[DFT-r2SCAN] Nb2PdPt3 (Pmm2): number of 4d electrons per niobium atom in filled states = 4.1, occupied Nb 4d band centre relative to E_F = -2.85 eV, number of 4d electrons per palladium atom in filled states = 9.2, occupied Pd 4d band centre relative to E_F = -3.40 eV, number of 5d electrons per platinum atom in filled states = 8.9, occupied Pt 5d band centre relative to E_F = -3.76 eV